Calculated properties

crystal; symmetry; system; theory; remark; result
Ni5O8; C2/m; -; optB88-vdW; "not the ground state; doubtful: the moment doesn't fit the electron count, so bands are partly filled on this k-mesh"; largest on-site spin moment 1.305 μB
cubic Dy₂O₃; -; B at the Dy position, Wyckoff site 8a, x = 0, y = 0, z = 0; HSE06; -; photoluminescence linewidth at room temperature for recombination of a conduction-band electron with the defect in charge state +1 0.67 eV
H5Li4Ru; I4/m; (112) face; r2SCAN; -; specific surface energy 0.64 J/m^2
CsMnO8P2; C2/m; -; HSE06; -; "size of the largest magnetic moment inside any manganese atomic sphere 2.59 μB; size of the largest magnetic moment inside any oxygen atomic sphere 0.19 μB"
AlBN2; Cm; under 1.5 GPa; HSE06; -; theoretical bandgap 4.25 eV
CdHg2Mn2O5; R3m; -; PBEsol+DMFT; -; "largest persistent d-electron local moment in the paramagnet 4.796 μB; max. instantaneous d moment 4.816 μB"
Mo7Ta3; C2/m; -; r2SCAN; -; "shear modulus G 109 GPa; E 285 GPa; Poisson's ratio (μ) 0.31; crystallographic density D_x 12.4 g/cm3; bulk modulus (K) 254 GPa; universal anisotropy index A^U 0.34"
C12H8F3N3O; P-1; -; r²SCAN+rVV10 shifted to the HSE06 gap; -; "index of refraction at 589 nm along a principal axis tilted 27° from a 1.51; principal refractive index at 589 nm (axis inclined 44° to c) 1.93; principal refractive index at 589 nm (axis inclined 48° to c) 2.09"
InPt7; Fm-3m; -; r2SCAN; -; "number of 5d electrons per platinum atom in filled states 9.0; E_F-referenced center of mass of the occupied Pt 5d partial DOS -3.30 eV; number of 5s electrons per indium atom in filled states 1.1; E_F-referenced center of mass of the occupied In 5s partial DOS -7.16 eV; number of 5p electrons per indium atom in filled states 2.2; E_F-referenced center of mass of the occupied In 5p partial DOS -4.99 eV"
Bi2CaCs2Mg; P-4m2; -; r²SCAN+rVV10 shifted to the HSE06 gap; -; "index of refraction at 589 nm for light polarized perpendicular to the c-axis 3.54; n_c(589 nm) 3.36"
pyrochlore O7Ru2Tb2; -; -; r²SCAN+U; -; average volume per atom 12.0 Å³ per atom
O4WZn; C2/c; electrons in the conduction band; HSE06+SOC; -; "Seebeck coefficient α for a doping density of 1e+18/cm³ at 900 K -786 μV K⁻¹; Seebeck coefficient α for a doping density of 1e+19/cm³ at 900 K -588 μV K⁻¹; Seebeck coefficient α for a doping density of 1e+20/cm³ at 900 K -390 μV K⁻¹; Seebeck coefficient α for a doping density of 1e+21/cm³ at 900 K -194 μV K⁻¹"
BaO6Pb2Sr; Imm2; -; PBEsol+D3(BJ); doubtful; hole effective mass m_h* harmonically averaged over directions 2.134 m₀
Ni(111)/SrO(110) interface; -; -; r²SCAN+rVV10 with HSE06 band edges; -; electron injection barrier 1.98 eV
La10Se19; P4_2/n; P_Se, 8g site at (0.07, 0.61, 0.75), under growth conditions most favorable to the defect; r²SCAN+rVV10 with HSE06 band edges; further charges may be stable; energy of defect formation with the Fermi level at the gap centre 0.17 eV
AgBa2Rh; R3m; -; r²SCAN+rVV10; -; "ω_p 1.81 eV; rms electron group velocity at E_F 4.33 ×10⁵ m/s; ρλ 68.8 ×10⁻¹⁶ Ω m²; lowest Drude plasma frequency 1.56 eV; largest principal plasma frequency 2.22 eV; figure of merit ρλ along the optimal transport axis 48.5 ×10⁻¹⁶ Ω m²"
TiTaRu2; Fm-3m; -; r2SCAN; -; magnetic moment 0.00 Bohr magnetons per atom
KNa2Sb; Fm-3m; -; r²SCAN+rVV10; -; electron effective mass m* 0.15 m₀
Ir5Ru3; Pmm2; -; r2SCAN; -; "volume-normalised absorption cross-section of a small spherical particle in water over 400–700 nm 6.6 μm²/μm³; volume-normalised absorption cross-section of a small spherical particle in water over 700–1350 nm 2.9 μm²/μm³"
ZnIn2SeS3; P1; at 600 K; r²SCAN+rVV10; -; "ω at 50% κ_ph accumulation (100 nm grains) 42 cm^-1; ω at 90% κ_ph accumulation (100 nm grains) 79 cm^-1"
FeO6RuSr; P-31c; under biaxial strain of -1.5% in the (0001) plane; PBEsol+DMFT; -; "largest persistent d-electron local moment in the paramagnet 2.859 μB; max. instantaneous d moment 3.106 μB"
theta-Al2O3; -; Cl_O, crystallographic site 4i, (x, y, z) = (0.16, 0, 0.61); r²SCAN with HSE06 band edges; further charges may be stable; "unpaired-electron count n_unp at a net charge of +1 0.00; unpaired-electron count n_unp at a net charge of 0 1"
CaCl4Ge; C2/m; -; r²SCAN+rVV10; -; electron effective mass m* 0.67 m₀
MgTe; F-43m; self-trapped electron; r²SCAN+rVV10; no self-trapped carrier was found; self-trapping energy 0.00 eV
Al4NiRuY2; Amm2; -; r2SCAN; -; "elastic stiffness C44 36.7 GPa; elastic stiffness C55 56.1 GPa; elastic stiffness C66 94.7 GPa"
orthorhombic BrTl; -; Vac_Br[0], 24-site supercell; vdW-DF-cx; doubtful: the moment doesn't fit the electron count, so bands are partly filled on this k-mesh; "net spin magnetic moment per cell 0.778 μB; largest on-site spin moment 0.244 μB"
BaCaSe3Zn; Cmcm; -; r²SCAN+rVV10; without LO-TO splitting; maximum zone-center phonon frequency (no LO-TO splitting) 250 cm^-1
Ba3InO9Rh2; P6_3/mmc; -; r2SCAN; -; energy offset ΔE to the next same-spin valence band 0.00 eV
KLa7Pt2Rh2Te6; P-3m1; -; r²SCAN+D4; -; surface energy of the most stable facet and termination 0.49 J/m^2
SrAs2O6; P-31m; -; r2SCAN; -; "number of 4s electrons per arsenic atom in filled states 0.7; occupied As 4s band center relative to the valence band maximum -9.00 eV; number of 4p electrons per arsenic atom in filled states 1.2; occupied As 4p band center relative to the valence band maximum -4.86 eV; number of 2p electrons per oxygen atom in filled states 5.0; occupied O 2p band center relative to the valence band maximum -2.07 eV"
LiSn2IBr4; C2/m; -; r²SCAN+rVV10; -; "E_hull 28 meV atom⁻¹; atomization energy per atom 2.97 eV atom⁻¹; crystallographic density D_x 4.91 g/cm3; spin-orbit-corrected formation energy per atom -0.965 eV atom⁻¹"
Ge2Sb2Se5; P-3m1; -; HSE06; -; theoretical bandgap 0.46 eV